Simulation summary

r2SCAN+U gives NaCePuCl6 in P42nm an electric field gradient Vzz at Na of -0.125 ×10²¹ V/m², an EFG asymmetry parameter η at the Na site of 0.53, an absolute value of eQV_zz/h at the sodium nucleus of 0.316 MHz and a highest NQR transition frequency for Na of 0.165 MHz. r2SCAN meta-GGA predicts that the neutral aluminum vacancy (V_Al) in Al₄CoMn₃ in P4/mmm (2h position, fractional coordinates 0.5, 0.5, 0.39, under aluminum-rich conditions) (remark: ends as Co on Al's site beside a vacancy of Co) has an E_f of 2.27 eV. r2SCAN+rVV10 gives NbP₂Se₆ in P1 a first-neighbor distance r(P–Se) of 2.17 angstrom and a first-neighbor distance r(Nb–Se) of 2.55 angstrom. r2SCAN meta-GGA gives LuNbO₄ in I4₁/amd a theoretical density of 6.55 g/cm3, a decomposition energy (negative if stable) of 135 meV/atom and a cohesive energy of the solid of 6.98 eV/atom. r2SCAN meta-GGA predicts that Ca₂Ni₉Sr in R-3m has a d ln M/d ln V of 1.61 and a modulus of hydrostatic compression of 110 GPa. r2SCAN meta-GGA predicts that AlTiZn in P6₃/mmc (+2% uniaxial deformation along [1-100]) has a strain energy Es of 3.756 meV/atom and a tension-positive uniaxial stress of 3.857 GPa. HSE06+SOC gives the AlGaP (81.25% Al)–AlAsP (93.75% P) heterointerface on a (110) AlAs₀.₀₆₂₅P₀.₉₃₇₅ substrate a CBO (AlAs₀.₀₆₂₅P₀.₉₃₇₅ − Al₀.₈₁₂₅Ga₀.₁₈₇₅P) of -0.098 eV, a VBO (Al₀.₈₁₂₅Ga₀.₁₈₇₅P − AlAs₀.₀₆₂₅P₀.₉₃₇₅) of 0.070 eV, a computed band gap Eg of Al₀.₈₁₂₅Ga₀.₁₈₇₅P of 2.236 eV and a computed band gap Eg of AlAs₀.₀₆₂₅P₀.₉₃₇₅ of 2.208 eV. HSE06+SOC predicts that the ZnTe–InP heterointerface on a (110) InAs₀.₃₁₂₅P₀.₆₈₇₅ substrate has a VBO (ZnTe − InP) of 0.436 eV, a computed band gap Eg of ZnTe of 2.01 eV and a computed band gap Eg of InP of 1.23 eV. r2SCAN meta-GGA gives Al₃NbNi₄ in R-3m a mean Bader effective charge QB of Nb of 1.12 e, a mean Bader effective charge QB of Ni of -1.58 e and a mean Bader effective charge QB of Al of 1.73 e. r2SCAN meta-GGA gives the GeNa₂Sn₄Zn (010) surface in Cc a surface energy γ of 0.66 J/m^2. r2SCAN+rVV10 predicts that P63/mmc Mg(0001) on Cmce BaSiN2(010) (remark: this method failed a lab check: work of separation) has an ideal work of separation of 0.396 J/m^2. HISS predicts that CaF2-type NiSi₂ (biaxial ε∥ = +2.25%, (110) plane) has a lowest zone-center optical phonon frequency (negative if imaginary) of 289.5 cm^-1. r2SCAN+U+rVV10 shifted to the HSE06 gap predicts that FrNiBr3 in P63/mmc has a real part of the refractive index at 589 nm with the electric field perpendicular to c of 1.94 and a refractive index along the c axis at 589 nm of 1.97. r2SCAN meta-GGA predicts that MgNiAl4 in I4/mcm (no spin) has a mean atomic volume of 16.4 Å³ per atom. r2SCAN+rVV10 with HSE06 band edges predicts that R-3m CaCN2(01-12) on F-43m ZnS(100), fit 2 has a VBO (CaCN₂ − ZnS) of -0.379 eV and a CBO (CaCN₂ − ZnS) of 1.07 eV. r2SCAN meta-GGA predicts that LiOSc₂Sn in P4/mmm has a bulk resistivity times mean free path along the axis where the product is largest of 27.1 ×10⁻¹⁶ Ω m².